First-principles data

crystal; space group; case; theory; remark; result; experimental value
Rb₂MgBr₄; I4/mmm, tetragonal; -; r²SCAN+rVV10; -; "basal-plane hole effective mass 3.3 m0; c-axis hole effective mass 2.3 m0"; -
ordered Mg₀.₅Cd₀.₅Te; Pmn2₁, orthorhombic; Cd self-interstitial; r²SCAN+rVV10 with HSE06 band edges; further charges may be stable; "double donor level (+2/+1) above E_v 0.91 eV; double donor level (+2/+1) below E_c 1.44 eV; donor level (+1/0) above E_v 1.34 eV; donor level (+1/0) below E_c 1.01 eV"; -
CuMgP₂O₇; P-1, triclinic; temperature: 600 K; r²SCAN; -; "100 × F_cubic/F_harmonic at classical thermal displacements 19; four-phonon scattering as a percentage of all scattering of heat-carrying phonons 24; percentage of lattice thermal conductivity from wave-like tunnelling 30"; -
BaPdP₂O₇; Pnma, orthorhombic; -; r²SCAN shifted to the HSE06 gap; -; "RI (long-wavelength limit) 1.75; high-frequency dielectric constant ε_∞ 3.08; index of refraction n for 589 nm light 1.79; Δn(λ → ∞) 0.075; optical anisotropy Δn (589 nm) 0.086; lowest photon energy with direct absorption coefficient α_dir ≥ 1 μm⁻¹ 4.74 eV"; -
CaYIr₂Ga; Imm2, orthorhombic; -; PBEsol; -; "average DOS within approximately ±0.2 eV of the Fermi level 0.537 states/eV per atom; VRH shear modulus G 45.44 GPa; VRH-averaged elastic modulus E 120.9 GPa; Voigt-Reuss-Hill Poisson ratio ν_VRH 0.330; aggregate compressional wave velocity V_P 4.271 km/s; S-wave velocity of the polycrystalline material 2.151 km/s"; -
TiNb₂Sb; Ama2, orthorhombic; -; r²SCAN; -; average volume per atom 18.1 Å^3/atom; -
Fe₂RhPt; P4/mmm, tetragonal; -; r²SCAN; -; average volume per atom 13.5 Å^3/atom; -
Ni(OH)2; Cm; -; HSE06; -; calculated E_g (direct) 5.16 eV; Ni(OH)2 (P-3m1): optical gap = 3.7 eV (approximate, p-type, discharged electrode material, optical absorption)
RbNp3O9; Pm; -; r²SCAN; -; "m_e* along b 0.98 m0; effective electron mass m*_e (∥ [101]) 1.7 m0"; -
SrBiF₅; C2/c, monoclinic; electrons in the conduction band; HSE06+SOC; -; "Seebeck coefficient S at T = 900 K and doping concentration 1e+18 cm⁻³ -797 μV/K; Seebeck coefficient S at T = 900 K and doping concentration 1e+19 cm⁻³ -599 μV/K; Seebeck coefficient S at T = 900 K and doping concentration 1e+20 cm⁻³ -401 μV/K; Seebeck coefficient S at T = 900 K and doping concentration 1e+21 cm⁻³ -205 μV/K"; -
Rh₃Al/a-HfO₂; -; -; r²SCAN; a learned potential made the glass; "vacuum work function of the electrode cleaved from the insulator 4.52 eV; W_sep (unrelaxed) 2.17 J/m2"; -
Mg₃Ag₄Zn₄; I4/mmm, tetragonal; -; r²SCAN; -; "plasma frequency 7.53 eV; Fermi-surface rms average of v_F 12.2 ×10⁵ m/s; ρλ 11.0 ×10⁻¹⁶ Ω m²; minimum unscreened plasma frequency 6.99 eV; highest plasma frequency ω_p in any direction 7.79 eV; product of bulk resistivity and mean free path (ρ_0λ) along the optimal axis 10.2 ×10⁻¹⁶ Ω m²"; -
strontium orthogermanate; I4/mmm, tetragonal; ε_biax = +1% in the (001) plane; HSE06; -; calculated band gap 4.49 eV; -
Zn₂MnTe₃; P3m1, trigonal; -; r²SCAN+rVV10 shifted to the HSE06 gap; -; "calculated absorption onset energy minus bandgap 0.14 eV; lowest photon energy with direct absorption coefficient α_dir ≥ 10 μm⁻¹ 3.03 eV; α at 589 nm (direct transitions only) 0.00 per μm; ideal solar cell efficiency η (thickness L = 0.5 μm, direct absorption) 12.8 %"; -
Ca₂La₂N₃; C2/m, monoclinic; -; r²SCAN; -; "avg. Bader vol. (Ca) 14.9 Å^3; avg. Bader vol. (La) 27.0 Å^3; avg. Bader vol. (N) 19.1 Å^3"; -
HfRh₂; Cmmm, orthorhombic; -; r²SCAN; -; average volume per atom 15.7 Å^3/atom; -